sodium nickel iron oxide NaNiFeO3 (No. 156); r2SCAN; conventional cell volume (6 atoms): 60.66 Å³
intermetallic TaW2Mo (No. 47); EAM (force field); unit cell volume: 65.10 Å³; number of atoms in the cell: 4; volume per atom: 16.28 Å³
intermetallic Pt2Au3 (No. 166); HSEsol; unit cell volume (hexagonal axes, 15 atoms): 239.7 Å³
cadmium zinc oxide CdZn2O3 (No. 44); SevenNet-0 (machine-learned potential); cell volume (12 atoms): 165.5 Å³; volume per atom: 13.79 Å³
SbVF8 (No. 12); PBE+D3(BJ); unit cell volume (Z = 2): 272.7 Å³
copper scandium sulfide CuScS2 (No. 166); HSE06; cell volume (hexagonal axes): 263.8 Å³; number of atoms in the cell: 12
zinc-blende CdTe (No. 216); PET-OMAD-S (machine-learned potential); conventional cell volume: 274.1 Å³; number of formula units Z: 4; volume per atom: 34.27 Å³
copper nickel gallium sulfide CuNiGaS3 (No. 20); r2SCAN; unit cell volume: 433.9 Å³; number of formula units Z: 4
silver silicide Ag3Si (No. 194); r2SCAN-L; volume of the unit cell (8 atoms): 136.7 Å³; volume per atom: 17.08 Å³
C8H4N2S2 (P21/c); r2SCAN+rVV10; volume of the unit cell (32 atoms): 359.8 Å³; volume per atom: 11.24 Å³
intermetallic Ag4Li2InGa (No. 123); r2SCAN; unit cell volume (8 atoms): 133.7 Å³; volume per atom: 16.71 Å³
Gd2S3-type Sc2O3 (Pnma); SevenNet-0 (machine-learned potential); conventional cell volume (Z = 4): 209.8 Å³